Calculated properties

| Crystal | Space group | Functional | Cell volume V [Å³] | Number of atoms in the cell | Volume per atom [Å³] |
|---|---|---|---|---|---|
| alpha-quartz SiO2 | P3221 | r2SCAN | 113.7 | 9 | 12.63 |
| TiAlC2 | P4/mmm | PBEsol | 39.32 | 4 | 9.831 |